At the vdW-DF2 level, HfPtGe [Pnma] shows a volume of the unit cell of 221.4 Å³ and a number of formula units Z of 4.
According to PBE, wurtzite AlAs [P63mc, No. 186] has a cell volume V (4 atoms) of 94.35 Å³.
According to r2SCAN, RbBaSnNbO6 [F-43m, No. 216] has a cell volume V (Z = 4) of 546.4 Å³.
At the r2SCAN level, Sc3ZrC2S2 [P3m1] shows a volume of the unit cell of 123.0 Å³ and a number of atoms in the cell of 8.
At the PET-OMat-S (machine-learned potential) level, Ti3Al2 [C2/m, No. 12] shows a volume of the unit cell (10 atoms) of 165.6 Å³ and a volume per atom of 16.56 Å³.
According to PW91, Cr2MoO9 [Cmmm, No. 65] has a volume of the conventional unit cell of 327.5 Å³ and a number of atoms in the cell of 24.
At the r²SCAN+rVV10 level, Rb2CeS2Cl2 [I4/mmm] shows a cell volume (Z = 2) of 460.9 Å³.
At the r²SCAN+rVV10 level, Li2BaSiSe4 [I-42m, No. 121] shows a cell volume (16 atoms) of 397.4 Å³.
According to WC, HgBi2F8 [C2/m, No. 12] (remark: doubtful: it relaxed to a cell whose proportions differ from the given one's by over 8%) has a unit cell volume (22 atoms) of 320.2 Å³ and a volume per atom of 14.56 Å³.
At the r²SCAN+D4 level, RbBa2BiO5 [Immm, No. 71] shows a conventional cell volume of 340.6 Å³ and a number of atoms in the cell of 18.
According to PBE, CoMn3Te4 [P-3m1, No. 164] (remark: not the ground state) has a volume of the conventional unit cell (Z = 1) of 170.3 Å³.
At the PBE+D3(BJ) level, ZrSn3S8 [C2/m, No. 12] shows a volume of the conventional unit cell (Z = 2) of 538.4 Å³.
At the r²SCAN+rVV10 level, (NH4)2Cd(NH3)2(C2O4)Cl2 [P-1] shows a volume of the conventional unit cell (Z = 1) of 256.2 Å³.
According to r2SCAN, AlCo3Ag [R3m, No. 160] has a unit cell volume (hexagonal axes) of 192.2 Å³, a number of atoms in the cell of 15 and a volume per atom of 12.81 Å³.
According to PET-OMat-S (machine-learned potential), YFeO3 [Pm-3m, No. 221] has a cell volume of 57.97 Å³ and a number of atoms in the cell of 5.
According to r²SCAN+rVV10, C13H9BrN4 [Cc, No. 9] has a cell volume (108 atoms) of 1155 Å³ and a volume per atom of 10.69 Å³.